Calculated properties

At the r²SCAN level, Ba2PdGa4Ge3 in P-4m2 shows a conventional cell volume (Z = 1) of 224.4 Å³ and a volume per atom of 22.44 Å³.
At the r²SCAN+rVV10 level, B4NP2As in Pm shows a unit cell volume of 84.57 Å³ and a number of formula units Z of 1.
According to r²SCAN, tetragonal TiMo2Ge2 (titanium molybdenum germanide) in #127 has a cell volume V of 154.7 Å³, a number of formula units Z of 2 and a volume per atom of 15.47 Å³.
At the r²SCAN level, Pt6CuGa in Fm-3m shows a cell volume V of 470.4 Å³ and a number of atoms in the cell of 32.
According to PBE, tetragonal intermetallic FePt2Ni in #123 has a cell volume (Z = 1) of 55.01 Å³.
According to PBEsol, tetragonal As5BIn4 in #82 has a conventional cell volume (20 atoms) of 487.9 Å³.
At the PET-MAD-S 1.6 (machine-learned potential) level, CoB in Pnma shows a unit cell volume (Z = 4) of 60.24 Å³ and a volume per atom of 7.530 Å³.
At the r²SCAN level, cubic CaIrP (calcium iridium phosphide) in #198 shows a conventional cell volume of 236.4 Å³ and a number of atoms in the cell of 12.